orthorhombic Cu$_3$PSe$_4$(010)/hexagonal ZnS(10$\bar{1}$0) [4H polytype] junction / r²SCAN+rVV10 / ideal work of separation (W$_{sep}$) 0.56 J/m^2 / minimum atom–atom distance between film and substrate 2.26 angstrom / dipole potential step across the interface -0.21 eV
Sn(100)/TiN(110) interface / r²SCAN+rVV10 / separation work 1.99 J/m^2 / interfacial work of adhesion (bounded above by 2γ of the metal) 1.19 J/m^2 / contact angle 0 degrees / interfacial distance 2.29 angstrom
cubic Pt(110)/tetragonal Bi$_2$MgO$_6$(110) junction / r²SCAN+rVV10 (remark: this method failed a lab check: work of separation) / ideal work of separation (W$_{sep}$) 2.48 J/m^2
Cu(001) on HfGeO4(001) (scheelite structure) / r²SCAN+rVV10 (remark: this method failed a lab check: a work of adhesion's change between two substrates) / separation work 1.08 J/m^2 / interfacial work of adhesion (bounded above by 2γ of the metal) 1.08 J/m^2 / contact angle 118 degrees